Q: What does DD-PBE0 give for EuFCl (P4/nmm)?
A: The total magnetic moment per formula unit is 7.00 μ_B.

Q: What does r2SCAN meta-GGA give for nickel tin arsenide (Ni5SnAs2) (Cmcm, No. 63)?
A: The magnetic moment is 0.00 μB/formula unit.

Q: What does rev-vdW-DF2 give for TaI2Br3 (Pmmn, No. 59)?
A: The total spin moment is 0.00 μB per formula unit.

Task: estimate the HSE06+D3 result for chalcopyrite CuGaS2 (I-42d).
Answer: total magnetic moment 0.00 μB per formula unit

Q: What does DFT-LDA give for Mg5MnPt6 (Immm) (remark: not the ground state)?
A: The net magnetic moment is 4.30 μB per formula unit.

Q: What does r2SCAN meta-GGA give for RbBa3CrTiRu2O12 (Cmme, No. 67) (remark: the magnetic order is undecided)?
A: The total magnetic moment per formula unit is 3.0 μ_B.

Task: estimate the r2SCAN+rVV10 result for francium technetium bromide (Fr2TcBr6) (Fm-3m, No. 225).
Answer: magnetic moment 0.00 μB per formula unit

Task: estimate the r2SCANh result for Mg3Sn2P4Po (P1, No. 1).
Answer: magnetic moment 0.00 μB/formula unit

Q: What does HSE06 hybrid DFT give for titanium tantalum oxide (Ti3TaO8) (P2/m, No. 10) (remark: another spin order may be lower)?
A: The total magnetic moment per formula unit is 1.00 μ_B.

Task: estimate the r2SCAN+rVV10 result for platinum vanadium telluride (PtV2Te3) (C2/m, No. 12).
Answer: total spin moment per formula unit 0.02 μB

Q: What does r2SCAN+U+rVV10 give for rubidium thallium titanium chloride (RbTl2TiCl6) (P-1, No. 2)?
A: The net magnetic moment is 1.0 μB per formula unit.

Task: estimate the r2SCAN meta-GGA result for molybdenum silicide (Mo7Si3) (Pmc21, No. 26).
Answer: magnetic moment per formula unit 0.00 μB